First-principles data

Within r²SCAN with HSE06 band edges, O vacancy in GeAs2O4 [P21/c] (site 4e at 0.46 0.11 0.75, in the growth that favours it most) (remark: further charges may be stable) is found to have a defect formation energy at the valence band maximum (q = +2) of -0.91 eV, a defect formation energy at the valence band maximum (q = +1) of 0.37 eV and a defect formation energy at the valence band maximum (q = 0) of 0.98 eV.
Interstitial H in CsAgO [I4/mmm] (in the growth that favours it most) was studied in r²SCAN+rVV10 with HSE06 band edges, where its defect formation energy at the valence band maximum (q = +1) equals 0.32 eV and its defect formation energy at the valence band maximum (q = -1) equals 4.63 eV.
Tb on Pb's site in litharge (PbO) (in the growth that favours it most) was studied in r²SCAN+rVV10 with HSE06 band edges (remark: further charges may be stable), where its defect formation energy at the valence band maximum (q = +1) equals 0.67 eV, its defect formation energy at the valence band maximum (q = 0) equals 2.50 eV and its defect formation energy at the valence band maximum (q = -1) equals 4.95 eV.
Within r²SCAN with HSE06 band edges, a germanium vacancy (VGe) in Cu2CdGeTe2S2 [C2, monoclinic] (in the growth regime where the defect forms most readily) is found to have a defect formation energy at the valence band maximum (q = +2) of 1.65 eV, a defect formation energy at the valence band maximum (q = +1) of 2.07 eV, a defect formation energy at the valence band maximum (q = -1) of 3.14 eV, a defect formation energy at the valence band maximum (q = -2) of 3.66 eV, a defect formation energy at the valence band maximum (q = -3) of 4.94 eV and a defect formation energy at the valence band maximum (q = -4) of 6.49 eV.
Within r²SCAN+rVV10 with HSE06 band edges, In on Cd's site in Cd2TeSe [I-42d] (in the growth that favours it most) is found to have a defect formation energy at the valence band maximum (q = +1) of -0.95 eV, a defect formation energy at the valence band maximum (q = 0) of 0.51 eV and a defect formation energy at the valence band maximum (q = -1) of 2.75 eV.
Interstitial O in spinel ZnIn2O4 [Fd-3m] (in the growth that favours it most) was studied in r²SCAN with HSE06 band edges, where its defect formation energy at the valence band maximum (q = +1) equals 1.72 eV, its defect formation energy at the valence band maximum (q = 0) equals 3.12 eV, its defect formation energy at the valence band maximum (q = -1) equals 6.66 eV and its defect formation energy at the valence band maximum (q = -2) equals 9.98 eV.
A tellurium-on-selenium antisite (TeSe) in SrCaTeSe [R3m, rhombohedral] (in the growth regime where the defect forms most readily) was studied in r²SCAN+rVV10 with HSE06 band edges, where its defect formation energy at the valence band maximum (q = 0) equals -0.03 eV.
Al on Si's site in Ag2ZnSiS4 [Pc] (in the growth that favours it most) was studied in r²SCAN with HSE06 band edges (remark: further charges may be stable), where its defect formation energy at the valence band maximum (q = +2) equals 1.65 eV, its defect formation energy at the valence band maximum (q = +1) equals 1.19 eV, its defect formation energy at the valence band maximum (q = 0) equals 1.37 eV and its defect formation energy at the valence band maximum (q = -1) equals 1.50 eV.
Within r²SCAN+rVV10 with HSE06 band edges, the iodine self-interstitial (I_i) in TmOI [P4/nmm, tetragonal] (in the growth regime where the defect forms most readily) (remark: further charges may be stable) is found to have a defect formation energy at the valence band maximum (q = +1) of 1.44 eV, a defect formation energy at the valence band maximum (q = 0) of 4.27 eV and a defect formation energy at the valence band maximum (q = -1) of 6.96 eV.
Si on N's site in rock-salt ScN [Fm-3m] (in the growth that favours it most) was studied in r²SCAN with HSE06 band edges (remark: further charges may be stable), where its defect formation energy at the valence band maximum (q = +1) equals 4.79 eV, its defect formation energy at the valence band maximum (q = 0) equals 5.43 eV and its defect formation energy at the valence band maximum (q = -1) equals 6.30 eV.
A tellurium-on-arsenic antisite (TeAs) in α-As2Te3 [C2/m, monoclinic] (4i site at (0.12, 0, 0.44), under the growth conditions most favorable for the defect) was studied in r²SCAN+rVV10 with HSE06 band edges (remark: further charges may be stable), where its defect formation energy at the valence band maximum (q = -1) equals 1.49 eV.
Within r²SCAN with HSE06 band edges, the hydrogen interstitial (H_i) in post-aragonite BaCO3 (in the growth regime where the defect forms most readily) is found to have a defect formation energy at the valence band maximum (q = +1) of -1.28 eV and a defect formation energy at the valence band maximum (q = -1) of 5.58 eV.
Within r²SCAN+rVV10 with HSE06 band edges, a lithium-on-scandium antisite (LiSc) in cesium lithium scandium chloride Cs2LiScCl6 [R-3m, rhombohedral] (lattice site 3a (0 0 0), growth environment most favourable for its incorporation) (remark: further charges may be stable) is found to have a defect formation energy at the valence band maximum (q = 0) of 3.11 eV, a defect formation energy at the valence band maximum (q = -1) of 3.65 eV and a defect formation energy at the valence band maximum (q = -2) of 6.01 eV.
Within r²SCAN with HSE06 band edges, Cl on O's site in CaBi2O4 [C2/m] (site 4i at 0.37 0 0.04, in the growth that favours it most) (remark: further charges may be stable) is found to have a defect formation energy at the valence band maximum (q = +1) of -0.77 eV, a defect formation energy at the valence band maximum (q = 0) of 1.85 eV and a defect formation energy at the valence band maximum (q = -1) of 4.86 eV.
N on Te's site in ZnInAsTe [R3m] (in the growth that favours it most) was studied in r²SCAN+rVV10 with HSE06 band edges, where its defect formation energy at the valence band maximum (q = 0) equals 2.53 eV and its defect formation energy at the valence band maximum (q = -1) equals 2.57 eV.
Within r²SCAN+rVV10 with HSE06 band edges, thallium-site barium (BaTl) in rubidium thallium iodide Rb3Tl2I5 [C2/m, monoclinic] (in the growth regime where the defect forms most readily) is found to have a defect formation energy at the valence band maximum (q = +1) of -1.71 eV and a defect formation energy at the valence band maximum (q = 0) of 1.96 eV.
A sulfur vacancy (VS) in ZnGa4As4S [R3m, rhombohedral] (in the growth regime where the defect forms most readily) was studied in r²SCAN with HSE06 band edges, where its defect formation energy at the valence band maximum (q = +2) equals 1.31 eV, its defect formation energy at the valence band maximum (q = +1) equals 1.49 eV and its defect formation energy at the valence band maximum (q = 0) equals 1.43 eV.
Neodymium-site zirconium (ZrNd) in matlockite-type NdOCl (in the growth regime where the defect forms most readily) was studied in r²SCAN with HSE06 band edges, where its defect formation energy at the valence band maximum (q = +1) equals -3.51 eV, its defect formation energy at the valence band maximum (q = 0) equals 1.08 eV, its defect formation energy at the valence band maximum (q = -1) equals 7.24 eV and its defect formation energy at the valence band maximum (q = -2) equals 13.68 eV.
A magnesium vacancy (VMg) in MgS2O7 [P-1, triclinic] (lattice site 1a (0 0 0), growth environment most favourable for its incorporation) was studied in r²SCAN with HSE06 band edges (remark: further charges may be stable), where its defect formation energy at the valence band maximum (q = -1) equals 4.39 eV and its defect formation energy at the valence band maximum (q = -2) equals 7.54 eV.
Interstitial Ta in sulvanite-type Cu3TaS4 [P-43m] (in the growth that favours it most) was studied in r²SCAN with HSE06 band edges, where its defect formation energy at the valence band maximum (q = +3) equals 2.63 eV.
The nitrogen self-interstitial (N_i) in scandium aluminum nitride ScAlN2 [Pmc21, orthorhombic] (in the growth regime where the defect forms most readily) was studied in r²SCAN with HSE06 band edges, where its defect formation energy at the valence band maximum (q = -3) equals 11.82 eV.
Within r²SCAN with HSE06 band edges, interstitial Cu in magnesite (MgCO3) [R-3c] (in the growth that favours it most) (remark: further charges may be stable) is found to have a defect formation energy at the valence band maximum (q = +1) of 0.68 eV, a defect formation energy at the valence band maximum (q = 0) of 6.02 eV and a defect formation energy at the valence band maximum (q = -1) of 11.71 eV.
Within r²SCAN with HSE06 band edges, the zinc self-interstitial (Zn_i) in trirutile ZnTa2O6 (in the growth regime where the defect forms most readily) (remark: further charges may be stable) is found to have a defect formation energy at the valence band maximum (q = +2) of -4.96 eV.
Sulfur-site nitrogen (NS) in beta-In2S3 (lattice site 16h, frac. coords 0 0.01 0.75, in the growth limit where the defect forms most readily) was studied in r²SCAN with HSE06 band edges, where its defect formation energy at the valence band maximum (q = +3) equals 0.56 eV, its defect formation energy at the valence band maximum (q = +2) equals 1.27 eV and its defect formation energy at the valence band maximum (q = -1) equals 3.67 eV.